DFT results

BaNi10 in P-3, element: Ba by a learned potential, harmonic, at constant volume, on a structure that the potential relaxed and DFT didn't => harmonic heat capacity at 298 K by a learned potential 254 J/(mol K)
TiNiLa2O6 in P-1 by a learned potential, harmonic, at constant volume, without any electrons' part, on a structure that the potential relaxed and DFT didn't => harmonic heat capacity at 298 K by a learned potential 198 J/(mol K)
VSnO2 in P21/c by PET-OMat, harmonic, at constant volume, on a structure that the potential relaxed and DFT didn't => harmonic heat capacity at 298 K by a learned potential 82.4 J/(mol K)
HfGeMoN4 in C2221 by a learned potential, harmonic, at constant volume, without any electrons' part, on a structure that the potential relaxed and DFT didn't => harmonic heat capacity at 298 K by a learned potential 124.6 J/(mol K)
Zn3Mg2Sr in Cmmm by a learned potential, harmonic, at constant volume, without any electrons' part, on a structure that the potential relaxed and DFT didn't => harmonic heat capacity at 298 K by a learned potential 143.4 J/(mol K)
Zr2Se3S3 in Pm by a learned potential, harmonic, at constant volume, without any electrons' part, on a structure that the potential relaxed and DFT didn't => harmonic heat capacity at 298 K by a learned potential 181.6 J/(mol K)
IrRu2O7 in Pnma by PET-OMat, harmonic, at constant volume, on a structure that the potential relaxed and DFT didn't => harmonic heat capacity at 298 K by a learned potential 184 J/(mol K)
PbLa7GaAl7O24 in P1, element: Pb by a learned potential, harmonic, at constant volume, without any electrons' part, on a structure that the potential relaxed and DFT didn't => harmonic heat capacity at 298 K by a learned potential 748 J/(mol K)